Ti2PdCu2 in P4/nmm was studied in the RPA on the bulk modulus (on r²SCAN's orbitals), where its B_RPA equals 147 GPa.